Simulation summary

Formula & Symmetry & Method & Result \\
\hline
AgTaNbMo3 & Cmm2 & PET-OMat-S (machine-learned potential) & conventional cell volume (12 atoms) 202.1 Å³ \\
S₈Sn₃Zr & Pm, No. 6 & LDA & conventional cell volume (Z = 1) 257.4 Å³ \\